Computed values

Cu[B(OH)4]Cl (space group P4/n) was studied in HSE, where its largest absolute integrated magnetization in any Cu atomic sphere equals 0.80 μ_B.